DFT results

We ran DFT-r2SCAN on tetragonal Y2Rh3IrGe4 [P-4m2] and found that its mean imaginary part of the interband dielectric function from 800 to 2500 nm is 29.

When ZrTaAu [P4/nmm] is calculated with DFT-r2SCAN, the mean imaginary part of the interband dielectric function from 800 to 2500 nm is 28.

When cubic Sr12Ag6Al [Im-3] is calculated with DFT-r2SCAN, the mean imaginary part of the interband dielectric function from 800 to 2500 nm is 35.

When Y6Si2SeS3 [C2/m] is calculated with DFT-r2SCAN, the mean imaginary part of the interband dielectric function from 800 to 2500 nm is 7.8.